Computed values

MACE-MPA-0 (machine-learned potential) predicts that orthorhombic Bi$_2$GaIn (space group Amm2, orthorhombic) has a transverse elastic wave velocity in the polycrystal of 1.319 km s⁻¹ and a θ$_D$^el of 133.9 K.